crystal, space group, functional, result
In3GaAs2Sb2, Amm2, DFT (PBEsol), cell volume 478.5 Å³; number of formula units Z 2
AsSbSe₂Sn₄, P2/m, r2SCAN+rVV10, unit cell volume 209.1 Å³; number of atoms in the cell 8
C₂₈H₁₀F₈S₄, P2₁/c, r2SCAN+D3(BJ), volume of the unit cell 1127 Å³; number of formula units Z 2
HfSi2N4, R3m, DFT (PBEsol), "unit cell volume (hexagonal axes, 42 atoms) 422.6 Å³; volume per atom 10.06 Å³"
CdNiPt₄, P4/mmm, DFT (r2SCAN), volume of the conventional unit cell 90.51 Å³; number of formula units Z 1
BaO₆Sb₂, C2/m, DFT (LDA), unit-cell volume (18 atoms) 282.7 Å³; volume per atom 15.71 Å³
S₄Se₆Sn₄Zr, P3m1, PET-OMAD-S+D3(BJ) (machine-learned potential), unit cell volume (Z = 1) 337.6 Å³
Zr6ON6, R3m, DFT (r2SCAN), cell volume V (hexagonal axes) 470.3 Å³; number of atoms in the cell 39
AlIr₂Pt₃, Cmmm, DFT (PBEsol), unit cell volume 346.9 Å³; number of formula units Z 4; volume per atom 14.45 Å³
CdZnSe2, P3m1, Stillinger-Weber (force field), cell volume (4 atoms) 100.3 Å³
CaF₇V, P2₁/m, DFT (r2SCAN), cell volume (18 atoms) 216.4 Å³
Co₂CuNi, P2/m, DFT (PBEsol), cell volume 42.41 Å³; number of formula units Z 1
Cs2HfOSe2, Cmcm, r2SCAN+rVV10, cell volume 776.2 Å³; number of formula units Z 4
LaSbSe, Imm2, r2SCAN+rVV10, unit-cell volume (12 atoms) 335.3 Å³
AuSi, P6₃/mmc, hybrid DFT (HSE06), cell volume V (Z = 2) 71.49 Å³
AsBr₈Ta, P2/m, r2SCAN+D3(BJ)-ATM, cell volume V (10 atoms) 301.0 Å³; volume per atom 30.10 Å³
BaBi₂HgK₂, Pmc2₁, r2SCAN+rVV10, cell volume V (12 atoms) 442.3 Å³
CaO₂SeZr, Amm2, CHGNet 0.3.0 (machine-learned potential), unit cell volume 186.5 Å³; number of atoms in the cell 10; volume per atom 18.65 Å³
C₂SSiTi₄, P6̄m2, DFT (PBEsol), volume of the conventional unit cell 98.90 Å³; number of atoms in the cell 8
O₆RbTaW, P4₁, DFT (r2SCAN), conventional cell volume 559.1 Å³; number of formula units Z 4; volume per atom 15.53 Å³
AlPdSn, F4̄3m, PET-OMAD-S (machine-learned potential), unit-cell volume 231.8 Å³; number of formula units Z 4
GaGe₃Ni₄, Cm, DFT (r2SCAN), conventional cell volume (16 atoms) 211.2 Å³; volume per atom 13.20 Å³
NbO₆Pb₂Sb, P4/mmm, DFT (PBEsol), volume of the unit cell (10 atoms) 139.9 Å³
L12 Al₃Ti, Pm3̄m, LAK, cell volume V (4 atoms) 62.53 Å³
Au2Cu2SnSb, R3m, DFT (PBEsol), "unit cell volume (hexagonal axes, 18 atoms) 352.9 Å³; volume per atom 19.61 Å³"
Co₂InNi, I4/mmm, DFT (PBE), unit-cell volume 105.5 Å³; number of atoms in the cell 8
As₃BGa₂, P3m1, DFT (PBE), volume of the unit cell (Z = 1) 122.5 Å³; volume per atom 20.41 Å³
Al₃AsSb₂, Cmcm, DFT (r2SCAN), unit cell volume (24 atoms) 519.5 Å³
Ac₄I₂N₂SeTe, Cm, DFT (r2SCAN), unit-cell volume (Z = 2) 673.1 Å³
As₃Au₄Pb₂Sb, Cm, PET-MAD-S 1.6 (machine-learned potential), cell volume 526.4 Å³; number of atoms in the cell 20
HfGaS, P4/nmm, DFT (PBEsol), cell volume V (6 atoms) 101.6 Å³
AlBa₂O₆Ta, P4/mmm, HISS, cell volume V (10 atoms) 126.7 Å³